First-principles data

formula	space group	system	theory	remark	result
Cu8In6RhSnO16	P-1	-	PBEsol+DMFT at 600 K, paramagnetic	-	largest instantaneous local magnetic moment along one axis from DMFT 1.19 Bohr magnetons; largest long-lived local moment along one axis in paramagnetic DMFT 0.90 Bohr magnetons; calculated paramagnetic-phase band gap from dynamical mean-field theory 0.6 eV
TlMgTiCl6	Cc	-	r²SCAN+U+rVV10	-	electric field gradient Vzz at Ti 8.82 ×10²¹ V/m²; EFG asymmetry (Ti) 0.39; magnitude of the Ti quadrupole coupling constant 52.7 MHz; highest-frequency Ti NQR line 11.1 MHz
TiSSe	P-3m1	-	HSE06+D3(BJ)	without LO-TO splitting	ω_max(Γ) 407 cm⁻¹
Nd4Pd3Ga	Pmm2	-	linear response in r²SCAN	-	total EPC strength 0.55
GaBP2	R3m	(0001)-plane biaxial strain: +3%, cell clamped out of plane	optPBE-vdW	-	strain energy 20.18 meV atom⁻¹; ⟨σ∥⟩ (tension positive) 6.234 GPa
delafossite silver gallium oxide	R-3m	Ag antisite on the Ga site	DD-RSH-CAM	-	zero-phonon line (ZPL) for hole capture at q = -1 1.72 eV; Franck-Condon shift dFC for capture of a hole by a center of charge -1 0.72 eV; average phonon energy for hole capture in charge state -1 47 meV; lower bound on the Huang–Rhys factor S for hole capture in charge state -1 15.4; ΔEb (classical, nonradiative hole capture, q = -1) 0.35 eV; emission maximum assuming radiative hole capture by a center of charge -1 1.00 eV
BaAgScSe3	Cmcm	at 300 K	r²SCAN+rVV10	-	median phonon MFP for thermal transport 16 nm; median heat-carrier speed 2.0 km s⁻¹; median phonon scattering time for heat-carrying modes 8.0 ps
Mg3InAl	Pnma	-	r2SCAN meta-GGA	metallic, and in good metals electrons carry most of the heat	Pugh ratio (K/G) 1.88; longitudinal sound velocity 5.03 km s⁻¹; transverse elastic wave velocity vt 2.80 km s⁻¹; vm 3.12 km s⁻¹; Debye temp. 337 K; minimum phonon thermal conductivity 0.78 W/m-K